At the r2SCAN + SOC level, MoW2Te4Se2 (P3m1) shows a spin splitting ΔCB of 19 meV.